Simulation summary

[HSE06+D3] orthorhombic CH3Cl (Cmc2_1), at 1.5 GPa: lattice constant a = 6.087 Å, lattice constant b = 4.862 Å, lattice constant c = 7.250 Å, density = 1.563 g/cm³, mean distance to the nearest neighbour = 1.222 Å, shortest distance from Cl to its first shell of neighbours = 1.770 Å
[r2SCAN with HSE06 band edges] cubic Li2Mg2P3O9N (P2_13) (remark: only lower bounds): p type limit above valence band = 2.79 eV, n type limit below conduction band = 3.04 eV
[r2SCAN+U] tetragonal BaMn2V2O8 (I4_1/acd), at 300 K: lattice thermal conductivity (a) = 1.6 W/(m K), lattice thermal conductivity (b) = 1.6 W/(m K), lattice thermal conductivity (c) = 2.8 W/(m K)
[DFT-r2SCAN] tetragonal Hf2MnPt (P4/mmm): mean Bader charge (Hf) = 1.38 e, mean Bader charge (Mn) = -0.65 e, mean Bader charge (Pt) = -2.10 e
[DFT-HSE06] wurtzite AlN, vacancy-mediated In diffusion on the Al sublattice, -3 charge state (remark: this method missed its lab check): migration barrier (within the (0 0 1) plane) = 2.42 eV
[r2SCAN+U] trigonal CoRhTeO6 (P-31c): sizes of spin moments (with spin-orbit coupling, Co) = 2.68 μB, sizes of spin moments (with spin-orbit coupling, Rh) = 0.43 μB, net spin moment (with spin-orbit coupling) = 3.98 μB per formula unit
[DFT-r2SCAN] tetragonal LaZnSbO(102) surface (P4/nmm): surface ionization energy = 3.46 eV
[DFT-r2SCAN] tetragonal Dy2MgSi2 (P4/mbm): plasma frequency = 2.74 eV, rms Fermi velocity = 4.68 ×10⁵ m/s, resistivity times mean free path = 32.1 ×10⁻¹⁶ Ω m², lowest plasma frequency = 2.41 eV, highest plasma frequency = 3.29 eV, resistivity times mean free path along best axis = 21.0 ×10⁻¹⁶ Ω m²
[DFT-r2SCAN] hexagonal Gd3Ni8Sn4 (P6_3mc): sizes of spin moments (with spin-orbit coupling, Gd) = 7.11 μB, net spin moment (with spin-orbit coupling) = 23.71 μB per formula unit
[DFT-r2SCAN] monoclinic AgBTeS (Cc): formation energy = -0.06 eV per atom
[r2SCAN+D3(BJ)] monoclinic Mg2Cd2Te3S (Cm) (remark: doubtful: it includes the strain energy of another functional's geometry): formation energy = -0.89 eV per atom
[r2SCAN with HSE06 band edges] Si(110) covered by HfGe: electron barrier = 0.310 eV, hole barrier = 0.809 eV